Simulation summary

compound, space group, system, theory, remark, result
La₃Au₃Sb₄, "I4̄3d, #220", hole-type charge carriers, r2SCAN + spin-orbit coupling, "The undoped crystal's own electrons and holes change the coefficient by 10 μV/K or more up to 10¹⁸ per cm³ at 600 K and up to 10¹⁹ at 900 K, and the second set's often at heavier doping and lower temperature too. Those values, of which some even have their sign reversed, hang on the gap, and on giving electrons and holes the same relaxation time. r2SCAN usually makes a gap too narrow. HSE06 gives these bands a gap of 0.77 eV", highest power factor over relaxation time (300 K) 11 ×10¹⁰ W/(m K² s); highest power factor over relaxation time (600 K) 23 ×10¹⁰ W/(m K² s); highest power factor over relaxation time (900 K) 30 ×10¹⁰ W/(m K² s)
HfS2, R-3m, holes, r2SCAN + spin-orbit coupling, "The undoped crystal's own electrons and holes change the coefficient by 10 μV/K or more up to 10¹⁸ per cm³ at 900 K, and the second set's often at heavier doping and lower temperature too. Those values hang on the gap, and on giving electrons and holes the same relaxation time. r2SCAN usually makes a gap too narrow. HSE06 gives these bands a gap of 1.80 eV", highest power factor over relaxation time (300 K) 13 ×10¹⁰ W/(m K² s); highest power factor over relaxation time (600 K) 31 ×10¹⁰ W/(m K² s); highest power factor over relaxation time (900 K) 52 ×10¹⁰ W/(m K² s)
InAlTe2, I4/mcm, electrons, HSE06 + spin-orbit coupling, -, "highest power factor over relaxation time (with a coefficient of at least 100 microvolt per K, 300 K) 2.8 ×10¹⁰ W/(m K² s); highest power factor over relaxation time (with a coefficient of at least 100 microvolt per K, 600 K) 12 ×10¹⁰ W/(m K² s)"
DyBi2O4Cl, P4/mmm, electrons, hybrid DFT (HSE06), -, highest power factor over relaxation time (300 K) 2.3 ×10¹⁰ W/(m K² s); highest power factor over relaxation time (600 K) 6.5 ×10¹⁰ W/(m K² s); highest power factor over relaxation time (900 K) 12 ×10¹⁰ W/(m K² s)
Ag₂InGaO₄, "P3̄m1, #164", hole-type charge carriers, HSE06 + spin-orbit coupling, -, highest power factor over relaxation time (300 K) 48 ×10¹⁰ W/(m K² s); highest power factor over relaxation time (600 K) 80 ×10¹⁰ W/(m K² s); highest power factor over relaxation time (900 K) 100 ×10¹⁰ W/(m K² s)
TlNdSe₂, "R3̄m, #166", hole-type charge carriers, r2SCAN + spin-orbit coupling, -, "highest power factor over relaxation time (with a coefficient of at least 100 microvolt per K, 900 K) 12 ×10¹⁰ W/(m K² s)"
Ba₃SiS₅, "I4/mcm, #140", hole-type charge carriers, HSE06 + spin-orbit coupling, -, highest power factor over relaxation time (300 K) 8.9 ×10¹⁰ W/(m K² s); highest power factor over relaxation time (600 K) 21 ×10¹⁰ W/(m K² s); highest power factor over relaxation time (900 K) 29 ×10¹⁰ W/(m K² s)
InSbSe₂, "R3̄m, #166", free carriers (electrons), r2SCAN + spin-orbit coupling, "The undoped crystal's own electrons and holes change the coefficient by 10 μV/K or more up to 10²⁰ per cm³ at 300 K, up to 10²⁰ at 600 K and up to 10²⁰ at 900 K, and the second set's often at heavier doping and lower temperature too. Those values, of which some even have their sign reversed, hang on the overlap, and on giving electrons and holes the same relaxation time. r2SCAN can close a real gap. HSE06 gives these bands no gap", highest power factor over relaxation time (300 K) 21 ×10¹⁰ W/(m K² s); highest power factor over relaxation time (600 K) 59 ×10¹⁰ W/(m K² s); highest power factor over relaxation time (900 K) 100 ×10¹⁰ W/(m K² s)
Si₂TeSe₃, "Cm, #8", free carriers (electrons), r2SCAN + spin-orbit coupling, -, "highest power factor over relaxation time (with a coefficient of at least 100 microvolt per K, 600 K) 10 ×10¹⁰ W/(m K² s); highest power factor over relaxation time (with a coefficient of at least 100 microvolt per K, 900 K) 23 ×10¹⁰ W/(m K² s)"
BaAuScSe₃, "P2₁/m, #11", hole-type charge carriers, HSE06 + spin-orbit coupling, -, highest power factor over relaxation time (300 K) 4.4 ×10¹⁰ W/(m K² s); highest power factor over relaxation time (600 K) 11 ×10¹⁰ W/(m K² s); highest power factor over relaxation time (900 K) 15 ×10¹⁰ W/(m K² s)
KCuHfS3, Cmcm, holes, HSE06 + spin-orbit coupling, -, highest power factor over relaxation time (300 K) 8.0 ×10¹⁰ W/(m K² s); highest power factor over relaxation time (600 K) 16 ×10¹⁰ W/(m K² s); highest power factor over relaxation time (900 K) 27 ×10¹⁰ W/(m K² s)
Mg₃Cu₂Zn₂P₄, "P3̄m1, #164", free carriers (electrons), r2SCAN + spin-orbit coupling, "The undoped crystal's own electrons and holes change the coefficient by 10 μV/K or more up to 10²⁰ per cm³ at 300 K, up to 10²⁰ at 600 K and up to 10²⁰ at 900 K, and the second set's often at heavier doping and lower temperature too. Those values hang on the overlap, and on giving electrons and holes the same relaxation time. r2SCAN can close a real gap. HSE06 gives these bands a gap of 0.13 eV", highest power factor over relaxation time (300 K) 5.7 ×10¹⁰ W/(m K² s); highest power factor over relaxation time (600 K) 18 ×10¹⁰ W/(m K² s); highest power factor over relaxation time (900 K) 36 ×10¹⁰ W/(m K² s)
orthorhombic BaSi₂, "Pnma, #62", hole-type charge carriers, r2SCAN + spin-orbit coupling, "The undoped crystal's own electrons and holes change the coefficient by 10 μV/K or more up to 10¹⁸ per cm³ at 900 K, and the second set's often at heavier doping and lower temperature too. Those values hang on the gap, and on giving electrons and holes the same relaxation time. r2SCAN usually makes a gap too narrow. HSE06 gives these bands a gap of 1.28 eV", highest power factor over relaxation time (300 K) 5.9 ×10¹⁰ W/(m K² s); highest power factor over relaxation time (600 K) 14 ×10¹⁰ W/(m K² s); highest power factor over relaxation time (900 K) 18 ×10¹⁰ W/(m K² s)
TiNb₂O₇, "Cm, #8", hole-type charge carriers, HSE06 + spin-orbit coupling, "The holes are so heavy that they may hop rather than move in bands, which the calculation assumes", highest power factor over relaxation time (300 K) 3.4 ×10¹⁰ W/(m K² s); highest power factor over relaxation time (600 K) 4.4 ×10¹⁰ W/(m K² s); highest power factor over relaxation time (900 K) 5.2 ×10¹⁰ W/(m K² s)
Ba2CuO2F, R-3m, electrons, HSE06 + spin-orbit coupling, -, highest power factor over relaxation time (300 K) 18 ×10¹⁰ W/(m K² s); highest power factor over relaxation time (600 K) 43 ×10¹⁰ W/(m K² s); highest power factor over relaxation time (900 K) 64 ×10¹⁰ W/(m K² s)
Ag₂MgGeS₄, "Pmn2₁, #31", hole-type charge carriers, HSE06 + spin-orbit coupling, -, highest power factor over relaxation time (300 K) 9.5 ×10¹⁰ W/(m K² s); highest power factor over relaxation time (600 K) 24 ×10¹⁰ W/(m K² s); highest power factor over relaxation time (900 K) 35 ×10¹⁰ W/(m K² s)
BaAg₂SnTeS₃, "P1, #1", hole-type charge carriers, r2SCAN + spin-orbit coupling, "The undoped crystal's own electrons and holes change the coefficient by 10 μV/K or more up to 10¹⁸ per cm³ at 900 K, and the second set's often at heavier doping and lower temperature too. Those values hang on the gap, and on giving electrons and holes the same relaxation time. r2SCAN usually makes a gap too narrow. HSE06 gives these bands a gap of 1.31 eV", highest power factor over relaxation time (300 K) 3.2 ×10¹⁰ W/(m K² s); highest power factor over relaxation time (600 K) 8.7 ×10¹⁰ W/(m K² s); highest power factor over relaxation time (900 K) 16 ×10¹⁰ W/(m K² s)
T-YTaO4, I41/a, electrons, HSE06 + spin-orbit coupling, -, highest power factor over relaxation time (300 K) 19 ×10¹⁰ W/(m K² s); highest power factor over relaxation time (600 K) 34 ×10¹⁰ W/(m K² s); highest power factor over relaxation time (900 K) 40 ×10¹⁰ W/(m K² s)
bixbyite In₂O₃, "Ia3̄, #206", hole-type charge carriers, r2SCAN + spin-orbit coupling, "The holes are so heavy that they may hop rather than move in bands, which the calculation assumes", highest power factor over relaxation time (300 K) 21 ×10¹⁰ W/(m K² s); highest power factor over relaxation time (600 K) 25 ×10¹⁰ W/(m K² s); highest power factor over relaxation time (900 K) 24 ×10¹⁰ W/(m K² s)
K₂(OH)Br, "P2₁/m, #11", hole-type charge carriers, HSE06 + spin-orbit coupling, -, highest power factor over relaxation time (300 K) 6.4 ×10¹⁰ W/(m K² s); highest power factor over relaxation time (600 K) 8.7 ×10¹⁰ W/(m K² s); highest power factor over relaxation time (900 K) 8.8 ×10¹⁰ W/(m K² s)
CuSi₂P₃, "Cc, #9", hole-type charge carriers, r2SCAN + spin-orbit coupling, "The undoped crystal's own electrons and holes change the coefficient by 10 μV/K or more up to 10¹⁸ per cm³ at 600 K and up to 10¹⁹ at 900 K, and the second set's often at heavier doping and lower temperature too. Those values, of which some even have their sign reversed, hang on the gap, and on giving electrons and holes the same relaxation time. r2SCAN usually makes a gap too narrow. HSE06 gives these bands a gap of 0.98 eV", highest power factor over relaxation time (300 K) 14 ×10¹⁰ W/(m K² s); highest power factor over relaxation time (600 K) 29 ×10¹⁰ W/(m K² s); highest power factor over relaxation time (900 K) 42 ×10¹⁰ W/(m K² s)
AuAsTe, Pca21, holes, r2SCAN + spin-orbit coupling, "The undoped crystal's own electrons and holes change the coefficient by 10 μV/K or more up to 10¹⁸ per cm³ at 600 K and up to 10¹⁹ at 900 K, and the second set's often at heavier doping and lower temperature too. Those values, of which some even have their sign reversed, hang on the gap, and on giving electrons and holes the same relaxation time. r2SCAN usually makes a gap too narrow. HSE06 gives these bands a gap of 0.72 eV", highest power factor over relaxation time (300 K) 16 ×10¹⁰ W/(m K² s); highest power factor over relaxation time (600 K) 41 ×10¹⁰ W/(m K² s); highest power factor over relaxation time (900 K) 66 ×10¹⁰ W/(m K² s)
pyrochlore Y₂Ti₂O₇, -, free carriers (electrons), HSE06 + spin-orbit coupling, -, "highest power factor over relaxation time (with a coefficient of at least 100 microvolt per K, 300 K) 7.4 ×10¹⁰ W/(m K² s)"
MgHg2S3, Cmc21, holes, HSE06 + spin-orbit coupling, -, highest power factor over relaxation time (300 K) 10 ×10¹⁰ W/(m K² s); highest power factor over relaxation time (600 K) 30 ×10¹⁰ W/(m K² s); highest power factor over relaxation time (900 K) 48 ×10¹⁰ W/(m K² s)